formula & symmetry & system & method & result & experiment \\
\hline
InGaAl2N4 & P-42m, No. 111 & - & PBEsol & lowest zone-center optical phonon frequency (negative if imaginary) 152.8 cm⁻¹; average linear CTE at 300 K 3.494 ppm/K; mode-averaged Grüneisen parameter at T = 300 K 0.781; Cp at 300 K 137.44 J/(mol K); entropy at 298.15 K 120.48 J/(mol K) & - \\
AlIn3Sb4 & P-43m, No. 215 & - & PBEsol & average linear CTE at 300 K 4.854 ppm/K; mode-averaged Grüneisen parameter at T = 300 K 0.556; Cp at 300 K 191.28 J/(mol K); entropy at 298.15 K 332.64 J/(mol K) & - \\
BaCdSbH & P4/nmm, No. 129 & - & r2SCAN+rVV10, harmonic, at constant volume & harmonic phonon specific heat Cph at 298 K using the r2SCAN functional 82.8 J/(mol K) & - \\
HfAl4C4 & P-3m1, No. 164 & - & PBEsol, quasi-harmonic to first order, at constant pressure, with the electrons' part, if any & isobaric heat capacity Cp at 300 K (PBEsol) 157.5 J/(mol K) & - \\
LiIr & P-6m2, No. 187 & - & PBEsol & lowest zone-center optical phonon frequency (negative if imaginary) 193.8 cm⁻¹; average linear CTE at 300 K 10.04 ppm/K; in-plane (⊥ c) coefficient of linear thermal expansion at 300 K 5.697 ppm/K; c-axis coefficient of thermal expansion (CTE) at 300 K 18.73 ppm/K; mode-averaged Grüneisen parameter at T = 300 K 1.539; Cp at 300 K 44.56 J/(mol K) & - \\
LiTaO3 & P6322, No. 182 & - & PET-OMAD-S (machine-learned potential) & lowest zone-center optical phonon frequency (negative if imaginary) 113.6 cm⁻¹; average linear CTE at 300 K 9.046 ppm/K; in-plane (⊥ c) coefficient of linear thermal expansion at 300 K 7.510 ppm/K; c-axis coefficient of thermal expansion (CTE) at 300 K 12.12 ppm/K; mode-averaged Grüneisen parameter at T = 300 K 1.599; Cp at 300 K 94.20 J/(mol K) & LiTaO3 (R3c): linear thermal expansion coefficient 16.1 10⁻⁶/K (single crystal, in the basal plane, 298 K), linear thermal expansion coefficient 4.1 10⁻⁶/K (single crystal, along c), heat capacity 24 cal/(mol K) (single crystal, 298 K, approximate value) \\
KTlO2 & R-3m, No. 166 & - & PBEsol & lowest zone-center optical phonon frequency (negative if imaginary) 104.2 cm⁻¹; average linear CTE at 300 K 15.04 ppm/K; in-plane (⊥ c) coefficient of linear thermal expansion at 300 K 11.98 ppm/K; c-axis coefficient of thermal expansion (CTE) at 300 K 21.16 ppm/K; mode-averaged Grüneisen parameter at T = 300 K 1.557; Cp at 300 K 90.76 J/(mol K) & - \\
TlPdPSe4 & P42/mnm, No. 136 & element: Tl & a learned potential, harmonic, on a structure that the potential relaxed and DFT didn't & upper-to-lower edge frequency ratio of the lowest phonon band gap (machine-learning potential, 1 if no gap) 1.22; zero-point energy from a machine-learned potential 30.6 meV per atom; vibrational entropy at 298 K from a machine-learning potential 294.7 J/(mol K); average vibrational frequency of Tl from a machine-learning potential 38 cm⁻¹; one-dimensional root-mean-square displacement of thallium at 298 K (MLIP) 0.249 Å & - \\